Cu8In (I4/mmm)
functional: isotropic Eliashberg theory in r²SCAN
isotropic Eliashberg T$_c$: 0.0 K